Computed values

Crystal	Space group	System	Method	Result
Ba6InBiSb	P-6, No. 174	-	r²SCAN	mean atomic volume 44.6 Å3/atom
ThTeF2	Pmmn	-2.4% uniaxial strain along [001], other dimensions held	GGA-PBEsol	minimum optical phonon frequency ω_min at the Γ point (imaginary modes negative) 67.66 cm-1
C9H7N5	P-1, No. 2	at 3 GPa	DD-r²SCANH	calculated direct gap Eg,dir 5.889 eV
Cd5SSeTe3	R3m, No. 160	-	HSE	calculated Eg 1.01 eV
Cs2Ca2AsSb	P4mm, No. 99	-	GGA-PBEsol	⟨ε∞⟩ 6.377; directionally averaged long-wavelength refractive index 2.525; birefringence Δn (ne − no) -0.072
Ba3Ga2HfO8	P-3m1, No. 164	n-type conduction	HSE06 with spin–orbit coupling	S at carrier concentration 1e+18 cm⁻³ and T = 300 K -378 μV K⁻¹; S at carrier concentration 1e+19 cm⁻³ and T = 300 K -190 μV K⁻¹; S at carrier concentration 1e+20 cm⁻³ and T = 300 K -58 μV K⁻¹
LuSc3Mn4Si4	Pm	-	r²SCAN+rVV10	calculated Eg 0.00 eV
CaLaCo	Cmcm, No. 63	-	r²SCAN	3d-projected local density of states at the Fermi level per eV per calcium atom 0.63; 5d-projected local density of states at the Fermi level per eV per lanthanum atom 0.66; 4f-projected local density of states at the Fermi level per eV per lanthanum atom 0.054; 3d-projected local density of states at the Fermi level per eV per cobalt atom 0.34
Cs3Ge2Br4Cl3	Imm2, No. 44	-	r²SCAN+rVV10	electron DOS mass mde 0.95 m_0; 300 K effective density of conduction-band states NC 2.3e+19 cm⁻³; gap to the next-higher conduction band 0.06 eV; hole effective mass mp* 0.20 m_0; valence-band density-of-states effective mass 0.54 m_0; effective density of states for holes at T = 300 K 9.9e+18 cm⁻³
FrIrGe	P4/nmm, No. 129	-	r²SCAN+rVV10	shortest Ir–Ge distance 2.46 Å; shortest Fr–Ge distance 3.56 Å
Pd2Al13	P-1, No. 2	-	r²SCAN	shear modulus of elasticity 48.0 GPa; Young's modulus 125 GPa; Poisson's ratio (μ) 0.30; density 4.02 g cm⁻³; modulus of hydrostatic compression 107 GPa; A^U 0.29
rhombohedral RbLaO2(10-14) with a cubic KBr(110) overlayer	-	-	r²SCAN+rVV10 with HSE06 band edges	valence band offset (KBr relative to RbLaO2) -1.31 eV; conduction band offset (KBr relative to RbLaO2) -0.543 eV